First-principles data

Compound & Space group & System & Method & Result \\
\hline
monoclinic Fe$_{3}$P$_{4}$Se$_{2}$ & P2$_{1}$/c & - & r2SCAN & ρ$_{calc}$ 5.99 g cm⁻³; decomposition energy ΔE$_{d}$ (compound minus competing phases) 4 meV/atom; cohesive energy per atom 4.02 eV/atom \\
hexagonal Hf$_{5}$AlGe$_{3}$ (hafnium aluminum germanide) & P6$_{3}$/mcm & - & r2SCAN & ρ$_{calc}$ 11.43 g cm⁻³; decomposition energy ΔE$_{d}$ (compound minus competing phases) 121 meV/atom; cohesive energy per atom 5.82 eV/atom; Fermi-level density of states 0.57 per eV per atom \\
cubic Fe$_{2}$WSi (iron tungsten silicide) & Fm$\bar{3}$m & - & r2SCAN & ρ$_{calc}$ 11.10 g cm⁻³; cohesive energy per atom 5.51 eV/atom; Fermi-level density of states 0.35 per eV per atom \\
orthorhombic Na$_{2}$NiO$_{2}$ (sodium nickel oxide) & Cmc2$_{1}$ & - & r2SCAN & ρ$_{calc}$ 3.90 g cm⁻³; decomposition energy ΔE$_{d}$ (compound minus competing phases) -54 meV/atom; cohesive energy per atom 3.88 eV/atom \\
orthorhombic WPt$_{3}$Zn intermetallic & Imm2 & no spin & r2SCAN & ρ$_{calc}$ 18.50 g cm⁻³; cohesive energy per atom 5.65 eV/atom; Fermi-level density of states 0.39 per eV per atom \\
orthorhombic LiCaAs (lithium calcium arsenide) & Pnma & - & PBE & ρ$_{calc}$ 3.26 g cm⁻³; decomposition energy ΔE$_{d}$ (compound minus competing phases) -112 meV/atom; cohesive energy per atom 3.23 eV/atom \\
tetragonal Ti$_{4}$FeGeSb$_{2}$ & I4/mcm & no spin & r2SCAN & ρ$_{calc}$ 7.05 g cm⁻³; cohesive energy per atom 4.45 eV/atom; Fermi-level density of states 1.727 per eV per atom \\
orthorhombic Ni$_{2}$MnIn$_{3}$Cl$_{9}$ (nickel manganese indium chloride) & Cmmm & - & r2SCAN+U+rVV10 & ρ$_{calc}$ 4.03 g cm⁻³ \\